Calculated properties

With PET-MAD, harmonic (on a structure that the potential relaxed and DFT didn't), we obtain for YPtSn in P-62m, #189 an edge ratio ν_high/ν_low of the lowest-lying vibrational band gap predicted by an ML potential (1 for a gapless spectrum) of 1, an EZP (ML potential) of 21.6 meV/atom, a S_vib (298 K, MLIP) of 123.6 J/(mol K) and a constant-volume heat capacity CV at 298 K (MLIP, harmonic approximation) of 72.6 J/(mol K). With PET-MAD, harmonic, on a structure that the potential relaxed and DFT didn't, we obtain for LiYSb2 in P4/nmm an edge ratio ν_high/ν_low of the lowest-lying vibrational band gap predicted by an ML potential (1 for a gapless spectrum) of 1.5, an EZP (ML potential) of 29.1 meV/atom and a S_vib (298 K, MLIP) of 148.8 J/(mol K). Calculations on antiperovskite Ca₃PN in Pnma, #62 with a learned potential, harmonic, on a structure that the potential relaxed and DFT didn't yield an edge ratio ν_high/ν_low of the lowest-lying vibrational band gap predicted by an ML potential (1 for a gapless spectrum) of 1.02, an EZP (ML potential) of 44.1 meV/atom and a S_vib (298 K, MLIP) of 131.5 J/(mol K). Calculations on BaW₂P₂ in Amm2, #38 with PET-MAD, harmonic, on a structure that the potential relaxed and DFT didn't yield an edge ratio ν_high/ν_low of the lowest-lying vibrational band gap predicted by an ML potential (1 for a gapless spectrum) of 1.05, an EZP (ML potential) of 36.3 meV/atom and a S_vib (298 K, MLIP) of 156.5 J/(mol K). Calculations on Cs₆Te₂BrCl in P4mm, #99 with a learned potential, harmonic, on a structure that the potential relaxed and DFT didn't yield an edge ratio ν_high/ν_low of the lowest-lying vibrational band gap predicted by an ML potential (1 for a gapless spectrum) of 1, an EZP (ML potential) of 11.7 meV/atom and a S_vib (298 K, MLIP) of 573 J/(mol K). In experiments on TeO3 (R-3c), the standard entropy is 63.48 J/(mol K) (298 K). Calculations on tellurium trioxide (TeO₃) in R-3c, #167 (element: Te) with a learned potential, harmonic, on a structure that the potential relaxed and DFT didn't yield an edge ratio ν_high/ν_low of the lowest-lying vibrational band gap predicted by an ML potential (1 for a gapless spectrum) of 1.25, an EZP (ML potential) of 82.4 meV/atom, a S_vib (298 K, MLIP) of 59.2 J/(mol K), an average vibrational frequency of Te from a machine-learning potential of 270 cm^-1 and a single-axis rms vibrational amplitude of tellurium at 298 K with a machine learning interatomic potential of 0.046 Å. With PET-MAD, harmonic (on a structure that the potential relaxed and DFT didn't), we obtain for TiIrH₃ in Cmcm, #63 (element: H) an edge ratio ν_high/ν_low of the lowest-lying vibrational band gap predicted by an ML potential (1 for a gapless spectrum) of 1.69, an EZP (ML potential) of 130.1 meV/atom, a S_vib (298 K, MLIP) of 74.5 J/(mol K), a constant-volume heat capacity CV at 298 K (MLIP, harmonic approximation) of 67.5 J/(mol K), an average vibrational frequency of H from a machine-learning potential of 1056 cm^-1 and a single-axis rms vibrational amplitude of hydrogen at 298 K with a machine learning interatomic potential of 0.150 Å. With PET-OMAD, harmonic (on a structure that the potential relaxed and DFT didn't), we obtain for β1-NiZn in P4/mmm (element: Zn) an edge ratio ν_high/ν_low of the lowest-lying vibrational band gap predicted by an ML potential (1 for a gapless spectrum) of 1, an EZP (ML potential) of 34.4 meV/atom, a S_vib (298 K, MLIP) of 59.8 J/(mol K), a constant-volume heat capacity CV at 298 K (MLIP, harmonic approximation) of 46.4 J/(mol K), an average vibrational frequency of Zn from a machine-learning potential of 181 cm^-1 and a single-axis rms vibrational amplitude of zinc at 298 K with a machine learning interatomic potential of 0.073 Å. Calculations on RbMnO₂ in Cmcm, #63 with a learned potential, harmonic, on a structure that the potential relaxed and DFT didn't yield an edge ratio ν_high/ν_low of the lowest-lying vibrational band gap predicted by an ML potential (1 for a gapless spectrum) of 1.23, an EZP (ML potential) of 54.8 meV/atom and a S_vib (298 K, MLIP) of 108.8 J/(mol K). Calculations on Zr₂NCl₂ in P-3m1, #164 with a learned potential, harmonic, on a structure that the potential relaxed and DFT didn't yield an edge ratio ν_high/ν_low of the lowest-lying vibrational band gap predicted by an ML potential (1 for a gapless spectrum) of 1.29, an EZP (ML potential) of 49.7 meV/atom and a S_vib (298 K, MLIP) of 120.5 J/(mol K). Calculations on KIrTe₂ in P-3m1, #164 (element: Te) with a learned potential, harmonic, on a structure that the potential relaxed and DFT didn't yield an edge ratio ν_high/ν_low of the lowest-lying vibrational band gap predicted by an ML potential (1 for a gapless spectrum) of 1, an EZP (ML potential) of 24.6 meV/atom, a S_vib (298 K, MLIP) of 153.6 J/(mol K), an average vibrational frequency of Te from a machine-learning potential of 136 cm^-1 and a single-axis rms vibrational amplitude of tellurium at 298 K with a machine learning interatomic potential of 0.082 Å. Calculations on thiogallate-type cadmium aluminum selenide (CdAl2Se4) with a learned potential, harmonic, on a structure that the potential relaxed and DFT didn't yield an edge ratio ν_high/ν_low of the lowest-lying vibrational band gap predicted by an ML potential (1 for a gapless spectrum) of 1.46, an EZP (ML potential) of 36.0 meV/atom and a S_vib (298 K, MLIP) of 234.5 J/(mol K). Calculations on Sc₃RuC₄ in Immm, #71 with a learned potential, harmonic, on a structure that the potential relaxed and DFT didn't yield an edge ratio ν_high/ν_low of the lowest-lying vibrational band gap predicted by an ML potential (1 for a gapless spectrum) of 1.16, an EZP (ML potential) of 77.7 meV/atom and a S_vib (298 K, MLIP) of 127.2 J/(mol K). With a learned potential, harmonic, on a structure that the potential relaxed and DFT didn't, we obtain for CaMgOsH₆ in F-43m, #216 (element: H) an edge ratio ν_high/ν_low of the lowest-lying vibrational band gap predicted by an ML potential (1 for a gapless spectrum) of 1.03, an EZP (ML potential) of 151.1 meV/atom, a S_vib (298 K, MLIP) of 116.1 J/(mol K), an average vibrational frequency of H from a machine-learning potential of 1128 cm^-1 and a single-axis rms vibrational amplitude of hydrogen at 298 K with a machine learning interatomic potential of 0.163 Å. With a learned potential, harmonic, on a structure that the potential relaxed and DFT didn't, we obtain for Zr₂As₃Se in P4mm, #99 an edge ratio ν_high/ν_low of the lowest-lying vibrational band gap predicted by an ML potential (1 for a gapless spectrum) of 1, an EZP (ML potential) of 31.4 meV/atom and a S_vib (298 K, MLIP) of 191.4 J/(mol K). Calculations on Pb₂Si₃O₈ in I-43m, #217 with a learned potential, harmonic, on a structure that the potential relaxed and DFT didn't yield an edge ratio ν_high/ν_low of the lowest-lying vibrational band gap predicted by an ML potential (1 for a gapless spectrum) of 1.65, an EZP (ML potential) of 84.8 meV/atom and a S_vib (298 K, MLIP) of 252 J/(mol K). With PET-MAD, harmonic (on a structure that the potential relaxed and DFT didn't), we obtain for PtThO in P4/nmm, #129 an edge ratio ν_high/ν_low of the lowest-lying vibrational band gap predicted by an ML potential (1 for a gapless spectrum) of 1.66, an EZP (ML potential) of 33.0 meV/atom, a S_vib (298 K, MLIP) of 120.9 J/(mol K) and a constant-volume heat capacity CV at 298 K (MLIP, harmonic approximation) of 68.1 J/(mol K). With PET-MAD, harmonic (on a structure that the potential relaxed and DFT didn't), we obtain for KSrAs in P6₃/mmc, #194 (at: M) an edge ratio ν_high/ν_low of the lowest-lying vibrational band gap predicted by an ML potential (1 for a gapless spectrum) of 1, an EZP (ML potential) of 20.4 meV/atom, a S_vib (298 K, MLIP) of 128.4 J/(mol K), a constant-volume heat capacity CV at 298 K (MLIP, harmonic approximation) of 72.9 J/(mol K) and a softest M-point phonon frequency from a machine-learned force field (MLFF, imaginary given as negative) of 27 cm^-1. With a learned potential, harmonic, on a structure that the potential relaxed and DFT didn't, we obtain for K₂BaSnS₄ in Cm, #8 an edge ratio ν_high/ν_low of the lowest-lying vibrational band gap predicted by an ML potential (1 for a gapless spectrum) of 1.18, an EZP (ML potential) of 31.1 meV/atom and a S_vib (298 K, MLIP) of 284.8 J/(mol K). Calculations on ThBN in Cmcm, #63 (element: B) with PET-MAD, harmonic, on a structure that the potential relaxed and DFT didn't yield an edge ratio ν_high/ν_low of the lowest-lying vibrational band gap predicted by an ML potential (1 for a gapless spectrum) of 1.75, an EZP (ML potential) of 71.7 meV/atom, a S_vib (298 K, MLIP) of 59.7 J/(mol K), an average vibrational frequency of B from a machine-learning potential of 573 cm^-1, a mean force constant of B from a machine-learned potential of 236 N/m and a single-axis rms vibrational amplitude of boron at 0 K with a machine learning interatomic potential of 0.0558 Å. With a learned potential, harmonic, on a structure that the potential relaxed and DFT didn't, we obtain for KPt₂Te₂ in R-3m, #166 (element: Te) an edge ratio ν_high/ν_low of the lowest-lying vibrational band gap predicted by an ML potential (1 for a gapless spectrum) of 1, an EZP (ML potential) of 23.1 meV/atom, a S_vib (298 K, MLIP) of 201.5 J/(mol K), an average vibrational frequency of Te from a machine-learning potential of 129 cm^-1 and a single-axis rms vibrational amplitude of tellurium at 298 K with a machine learning interatomic potential of 0.092 Å. Calculations on Zr5TiTc4 in P4/mmm with a learned potential, harmonic, on a structure that the potential relaxed and DFT didn't yield an edge ratio ν_high/ν_low of the lowest-lying vibrational band gap predicted by an ML potential (1 for a gapless spectrum) of 1.08, an EZP (ML potential) of 29.5 meV/atom and a S_vib (298 K, MLIP) of 336 J/(mol K). With a learned potential, harmonic, on a structure that the potential relaxed and DFT didn't, we obtain for SrMg₅Sn₃ in P4/mmm, #123 (element: Sr) an edge ratio ν_high/ν_low of the lowest-lying vibrational band gap predicted by an ML potential (1 for a gapless spectrum) of 1, an EZP (ML potential) of 26.0 meV/atom, a S_vib (298 K, MLIP) of 351.9 J/(mol K), an average vibrational frequency of Sr from a machine-learning potential of 74 cm^-1 and a single-axis rms vibrational amplitude of strontium at 298 K with a machine learning interatomic potential of 0.138 Å. Calculations on Ba₂B₇O₈N₃ in C2, #5 with PET-MAD, harmonic (on a structure that the potential relaxed and DFT didn't) yield an edge ratio ν_high/ν_low of the lowest-lying vibrational band gap predicted by an ML potential (1 for a gapless spectrum) of 1.03, an EZP (ML potential) of 116.1 meV/atom, a S_vib (298 K, MLIP) of 308 J/(mol K) and a constant-volume heat capacity CV at 298 K (MLIP, harmonic approximation) of 276 J/(mol K).